First-principles data

In3VO6 (R-3), start: r²SCAN+U; G0W0@r2SCAN+U; splitting between majority- and minority-spin CBMs (r²SCAN+U+G0W0) 0.09 eV; quasiparticle spin splitting of the VB edge in r²SCAN+U-based G_0W_0 2.68 eV